Compound	Symmetry	System	Functional	Result
LaCoPoO<sub>6</sub>	P312, No. 149	+4.5% (0001) biaxial strain	DFT-r2SCAN	minimum optical phonon frequency ω<sub>min</sub> at the Γ point (imaginary modes negative) 107.6 cm-1
ZnGa<sub>2</sub>GeN<sub>4</sub>	I-42m, No. 121	-	DFT-r2SCAN	minimum optical phonon frequency ω<sub>min</sub> at the Γ point (imaginary modes negative) 180.9 cm-1; isotropic average of the lattice thermal conductivity tensor at 300 K 85.21 W/m·K; lattice thermal conductivity κ<sub>⊥</sub> (normal to c) at 300 K 84.06 W/m·K; c-axis lattice thermal conductivity at 300 K 87.51 W/m·K; directionally averaged lattice thermal conductivity at 300 K without isotope scattering 94.85 W/m·K